Calculations on Ag6Al5 (space group Cm) with r2SCAN meta-GGA yield a calculated Eg of 0.0 eV.
With DFT (PBEsol), we obtain for NaK2P (space group F-43m) (remark: doubtful: two programs disagree under PBEsol) an aggregate shear-wave velocity VS of 2.005 km/s and an elastic Debye temperature θD of 224.3 K.
Calculations on AuSr2As (space group Amm2) with r²SCAN+rVV10 yield an absorptance averaged over the solar spectrum in the opaque limit of 63 %, a VLT (10 nm film) of 32 %, a spectral width of the hyperbolic regime of 0.00 eV and a mean imaginary part of the interband dielectric function from 800 to 2500 nm of 6.9.
Calculations on Ru3Ta (space group P6_3/mmc) with r2SCAN meta-GGA yield a modulus of the ruthenium nuclear quadrupole coupling e²Qq/h of 25.8 MHz and a highest Ru NQR frequency of 7.46 MHz.
With r²SCAN with HSE06 band edges, we obtain for a magnesium atom occupying a copper lattice site (MgCu) in chalcopyrite CuBSe2 (in the growth that favours it most) a defect formation energy ΔHD,q (q = +1, EF = EV) of 0.69 eV and a defect formation energy ΔHD,q (q = 0, EF = EV) of 2.93 eV.
With r2SCAN meta-GGA, we obtain for AuBa2Si (space group Cmcm) an interband contribution to ε2 at 0.5 eV of 7.4, an interband contribution to ε2 at 0.75 eV of 21, an interband contribution to ε2 at 1 eV of 22, an interband contribution to ε2 at 1.25 eV of 20, an interband contribution to ε2 at 1.5 eV of 13 and an interband contribution to ε2 at 2 eV of 7.1.
With HSE06 hybrid DFT, we obtain for Zn2SiS4 (space group I-42m) an atomic volume of 21 Å^3/atom.
With a dielectric-dependent hybrid with spin–orbit coupling, we obtain for the β-Al0.75Ga1.25O3/β-Al1.25In0.25Ga0.5O3 heterojunction (substrate: β-Ga2O3(001)) (remark: this method failed a lab check: barrier for holes) a ΔEv (β-Al0.75Ga1.25O3 relative to β-Al1.25In0.25Ga0.5O3) of 0.194 eV.
Calculations on holes in Ag2CdSiSe3S (space group Cm) with HSE06 with spin–orbit coupling yield a maximum PF/τ at 300 K with a Seebeck coefficient of at least 100 μV/K in magnitude of 9.6 ×10¹⁰ W/(m K² s).
Calculations on Pt2VO6 (space group P42/mnm) with r²SCAN+U yield an atomic volume of 11 Å^3/atom.
Calculations on V5Mo4Re (space group P4/mmm) with r2SCAN meta-GGA yield an average Bader charge of V of 0.73 e, an average Bader charge of Mo of -0.61 e and an average Bader charge of Re of -1.19 e.
Calculations on PuPaCa2As4 (space group P2/m) with r²SCAN+rVV10 yield a DOS at EF with SOC of 0.10 per eV per atom.
Calculations on conduction electrons in TbTlSe2 (space group R-3m) with r²SCAN with spin–orbit coupling yield a Seebeck coefficient S at T = 600 K and doping concentration 1e+18 cm⁻³ of -743 μV/K, a Seebeck coefficient S at T = 600 K and doping concentration 1e+19 cm⁻³ of -545 μV/K, a Seebeck coefficient S at T = 600 K and doping concentration 1e+20 cm⁻³ of -348 μV/K and a Seebeck coefficient S at T = 600 K and doping concentration 1e+21 cm⁻³ of -165 μV/K.
With r2SCAN meta-GGA, we obtain for Cr2Te3 (space group P-31c) a calculated band gap with SOC of 0.00 eV.
With HSE06 hybrid DFT, we obtain for a neutral nickel monovacancy (VNi) in Ni2PdIrSi2 (space group P4mm) (24-atom cell, from the pure elements) (remark: doubtful: it includes the strain energy of another functional's geometry) an E_f of 1.4 eV.
With r2SCAN meta-GGA, we obtain for CoFe9Mn3 (space group P1) an EFG tensor eigenvalue Vzz for Co of 2.01 ×10²¹ V/m², an EFG asymmetry parameter η at the Co site of 0.29, a modulus of the cobalt nuclear quadrupole coupling e²Qq/h of 20.4 MHz and a highest Co NQR frequency of 4.33 MHz.
With r2SCAN meta-GGA, we obtain for SnAl2InAu2 (space group P-4m2) a ΔEf of -0.3 eV/atom.
Calculations on Ta2Al (space group I4/mmm) with r2SCAN meta-GGA (remark: without LO-TO splitting) yield a maximum zone-center phonon frequency (no LO-TO splitting) of 308 1/cm.
Calculations on a (20-1)-oriented BiY3O3 surface (space group C2/m) with DFT (PBEsol) yield a specific surface energy of 1.0 J m-2.
With r²SCAN+rVV10, we obtain for C14H14F2N2NiO10S2 (space group P-1) a N 2p orbital occupancy per atom of 3.8, a centroid of the occupied N 2p PDOS (E_VBM = 0) of -3.92 eV, a H 1s orbital occupancy per atom of 0.5, a centroid of the occupied H 1s PDOS (E_VBM = 0) of -6.90 eV, a Ni 3d orbital occupancy per atom of 8.3 and a centroid of the occupied Ni 3d PDOS (E_VBM = 0) of -1.24 eV.
With DFT (PBEsol), we obtain for TiCu3LiSe4 (space group P-43m) a bulk elastic modulus of 52 GPa.
Calculations on a (001)-oriented CrW surface (space group P4/nmm) (18.0 Å film) with HSE06 hybrid DFT yield a calculated Eg of 0.0 eV.
With r2SCAN meta-GGA, we obtain for CaRhIr2B2 (space group Cmmm) an average Bader charge of Ca of 1.39 e, an average Bader charge of Rh of -0.32 e, an average Bader charge of Ir of -0.57 e and an average Bader charge of B of 0.04 e.
Calculations on Y3Mn2Co7 (space group R-3m) with r2SCAN meta-GGA yield a magnetic moment of 1.3 μB/atom.